First-principles data

r²SCAN gives cubic LiPd6Pt [Fm-3m] a lithium electric field gradient (Vzz) of 0.00 ×10²¹ V/m², a palladium electric field gradient (Vzz) of 1.94 ×10²¹ V/m², an electric field gradient asymmetry η at the palladium nucleus of 0.82, a Pd NQCC (absolute value) of 31.0 MHz, a highest NQR transition frequency for Pd of 8.43 MHz and a platinum electric field gradient (Vzz) of 0.00 ×10²¹ V/m².